Within r2SCAN+U, triclinic Ni1 O4 Sc2 (P-1, #2) is found to have a volume of the unit cell of 694.3 Å³ and a number of formula units Z of 9.
Li2I3BrF2 (I4mm) was studied in GGA-PBEsol, where its volume of the unit cell equals 415.5 Å³ and its number of formula units Z equals 2.
tetragonal Fe1 Ir2 Rh9 (P4/mmm, #123) was studied in r²SCAN, where its unit-cell volume (12 atoms) equals 164.5 Å³.
Within EAM (force field), hexagonal Ag1 Cu3 (P6_3/mmc, #194) is found to have a cell volume V (Z = 2) of 108.6 Å³.
HgSnAsBi (R3m) was studied in optB88-vdW, where its cell volume V (hexagonal axes, 12 atoms) equals 416.8 Å³.
Within DFT-LDA, rhombohedral Al1 In1 O6 Sc2 (R3, #146) is found to have a unit cell volume (hexagonal axes) of 323.5 Å³ and a number of atoms in the cell of 30.
Within r2SCAN+rVV10, tetragonal RbOH·2H2O (I4mm, #107) is found to have a volume of the unit cell of 339.1 Å³ and a number of formula units Z of 4.
orthorhombic Ba1 Pb2 S3 (Immm, #71) was studied in BLYP, where its unit cell volume (12 atoms) equals 372.9 Å³.
Within optB88-vdW, rock-salt neptunium monobismuthide is found to have a volume of the conventional unit cell (Z = 4) of 261.2 Å³.
Within r²SCAN, tetragonal Hf1 Mg2 V1 (I4/mmm, #139) is found to have a unit cell volume (16 atoms) of 322.4 Å³ and a volume per atom of 20.15 Å³.
Na3As (Pm-3m) was studied in WC, where its conventional cell volume (4 atoms) equals 177.0 Å³.
cubic Ge1 Pt1 Sn1 (F-43m, #216) was studied in GGA-PBEsol, where its cell volume V equals 243.5 Å³ and its number of atoms in the cell equals 12.
monoclinic I6 Mg1 Pb2 (C2/m, #12) was studied in r2SCAN+rVV10, where its unit-cell volume equals 722.5 Å³ and its number of formula units Z equals 2.
Within r2SCAN+rVV10, trigonal Na1 O6 Se2 Tl3 (P-3m1, #164) is found to have a unit cell volume of 218.6 Å³, a number of atoms in the cell of 12 and a volume per atom of 18.22 Å³.
Within MACE-MPA-0 (machine-learned potential), pyrite-type germanium oxide is found to have a unit cell volume (12 atoms) of 108.5 Å³ and a volume per atom of 9.040 Å³.
Within HSE, HfGe (Pnma) is found to have a unit cell volume of 145.6 Å³ and a number of atoms in the cell of 8.